Within r2SCAN, AlPtRuFe in F-43m is found to have an interband ε2 at 0.5 eV of 19, an interband ε2 at 0.75 eV of 15, an interband ε2 at 1 eV of 17, an interband ε2 at 1.25 eV of 18, an interband ε2 at 1.5 eV of 17 and an interband ε2 at 2 eV of 25.